Calculated properties

1. orthorhombic RuP2(010) on top of cubic RbI(110): r2SCAN+rVV10 interfacial work of separation 0.51 J/m2, shortest distance across the interface 3.05 angstrom, interface dipole 1.33 eV